Simulation summary

According to r2SCAN, Ag3In2Sn (P4/mmm) (+2.25% uniaxial strain along [100]) (remark: doubtful) has an E_strain of 1.177 meV per atom.
At the LDA level, rock-salt LiCl (Fm-3m) (+3% biaxial strain in the (110) plane, other dimensions held) shows an E_strain of 8.254 meV per atom and a mean biaxial stress (tension positive) of 2.671 GPa.
At the r2SCAN level, B2NP (P-4m2) (+1.5% uniaxial strain along [001]) shows an E_strain of 2.798 meV per atom and a uniaxial stress σ (positive in tension) of 7.168 GPa.
At the MACE-MPA-0 (machine-learned potential) level, KScO2 (R-3m) (+0.8% biaxial strain in the (0001) plane) shows an E_strain of 1.565 meV per atom and a mean biaxial stress (tension positive) of 2.186 GPa.
According to PET-MAD-S 1.6 (machine-learned potential), Ti8CN3 (C222, #21) (biaxial ε_∥ = +2.4%, (001) plane) has an E_strain of 13.74 meV per atom and a mean biaxial stress (tension positive) of 7.034 GPa.
At the LDA level, Mg2Si (Fm-3m) (-1% biaxial strain in the (110) plane) shows an E_strain of 2.137 meV per atom and a mean biaxial stress (tension positive) of -1.448 GPa.
At the RPBE level, MgCd2ZnO4 (Pm, #6) ([100]–[010] shear strain: +5.4%) shows an E_strain of 3.579 meV per atom and a shear stress σ_s of 1.434 GPa.
According to PBE+D3(BJ), antifluorite Li2Se (biaxial ε_∥ = +1%, (111) plane) has an E_strain of 0.921 meV per atom and a mean biaxial stress (tension positive) of 0.872 GPa.
According to PBE+D3, InBN2 (P-4m2, #115) (biaxial ε_∥ = -2%, (001) plane) has an E_strain of 9.861 meV per atom and a mean biaxial stress (tension positive) of -7.839 GPa.
At the PBE+D3(BJ) level, Te-I (biaxial ε_∥ = +1.5%, (0001) plane) shows an E_strain of 1.687 meV per atom and a mean biaxial stress (tension positive) of 0.566 GPa.
According to PBE, ScAuGe (P6_3mc, #186) (biaxial ε_∥ = +1%, (0001) plane) has an E_strain of 2.744 meV per atom and a mean biaxial stress (tension positive) of 2.341 GPa.
At the PET-OMat-S (machine-learned potential) level, NiAs-type IrSn (P6_3/mmc, #194) (biaxial ε_∥ = +0.8%, (0001) plane) shows an E_strain of 1.614 meV per atom and a mean biaxial stress (tension positive) of 1.578 GPa.
At the PET-OMAD-S (machine-learned potential) level, cubic SrF2 (Fm-3m, #225) (biaxial ε_∥ = +0.75%, (110) plane) shows an E_strain of 0.717 meV per atom and a mean biaxial stress (tension positive) of 0.943 GPa.
At the GFN1-xTB (tight binding) level, GeSi3 (P-4m2, #115) ([110]–[001] shear strain: +1.5%) shows an E_strain of 0.831 meV per atom and a shear stress σ_s of 0.790 GPa.
According to GFN1-xTB (tight binding), 2H-AlP (biaxial ε_∥ = -1%, (0001) plane) has an E_strain of 2.124 meV per atom and a mean biaxial stress (tension positive) of -1.622 GPa.
According to PET-MAD-S 1.6 (machine-learned potential), zinc-blende GaAs (F-43m) (+2.4% biaxial strain in the (001) plane, other dimensions held) has an E_strain of 11.11 meV per atom and a mean biaxial stress (tension positive) of 3.108 GPa.